Calculations on AgAlS2 (space group P3m1) with r2SCAN yield a largest longitudinal e of 1.50 C/m², a size of hydrostatic d of 0.9 pC/N, a largest longitudinal g of 68.6 mV m/N, a largest thickness coupling k2 of 5.7 %, a largest shear thickness coupling k2 of 14.6 % and a largest clamped film e31f of 2.06 C/m².

Calculations on trigonal ordered Mg0.5Hg0.5S (space group P3m1, no. 156) with r2SCAN yield a largest longitudinal e of 0.51 C/m², a largest longitudinal d of 10.7 pC/N, a largest shear d of 20.6 pC/N, a size of hydrostatic d of 0.5 pC/N, a largest longitudinal g of 105 mV m/N and a largest thickness coupling k2 of 3.0 %.